DFT results

1. CsNaTiO3 (Cmcm): LDA volume of the unit cell (Z = 4) 357.7 Å³, volume per atom 14.91 Å³
2. Sc6Sn2Si (P-62m): PET-OMAD-S (machine-learned potential) cell volume 195.6 Å³, number of atoms in the cell 9
3. RbYbPt₅ (P4/mmm): r²SCAN cell volume V (7 atoms) 152.7 Å³, volume per atom 21.81 Å³
4. half-Heusler TiRuSb (F-43m): rSCAN conventional cell volume 229.3 Å³, number of atoms in the cell 12, volume per atom 19.11 Å³
5. Sn₃ZnO₄ (Pm3̄m): MACE-MPA-0 (machine-learned potential) cell volume V 126.9 Å³, number of atoms in the cell 8
6. WMoS₂Te₂ (P3m1): optB88-vdW unit cell volume 270.2 Å³, number of atoms in the cell 12
7. DyAs (Fm-3m): vdW-DF3-opt2 volume of the conventional unit cell 191.7 Å³, number of atoms in the cell 8
8. Pb₂Cd₂S₃Te (Pm): vdW-DF3-opt1 unit cell volume 235.1 Å³, number of atoms in the cell 8
9. TaVIr6Al4 (I4/mmm): SevenNet-0 (machine-learned potential) unit cell volume 339.8 Å³, number of atoms in the cell 24
10. V₃Se (I4̄2m): HISS unit cell volume (32 atoms) 419.3 Å³
11. BeCd₃Se₂Te₂ (Pmm2): SG4 volume of the unit cell (Z = 1) 222.7 Å³
12. CdZn2S2Se (Imm2): Stillinger-Weber (force field) volume of the unit cell 268.0 Å³, number of atoms in the cell 12
13. Cd₃MgS₃Se (Amm2): MACE-MPA-0+D3(BJ) (machine-learned potential) cell volume V 406.8 Å³, number of formula units Z 2, volume per atom 25.42 Å³
14. Ni2SnRuO6 (R-3m): r2SCAN+U+rVV10 unit cell volume (hexagonal axes) 331.5 Å³, number of formula units Z 3
15. BiSc3S6 (P21/m): r²SCAN unit cell volume (Z = 2) 420.0 Å³, volume per atom 21.00 Å³
16. Cu2FeO4 (Imma): r2SCAN+U unit cell volume 572.9 Å³, number of atoms in the cell 56, volume per atom 10.23 Å³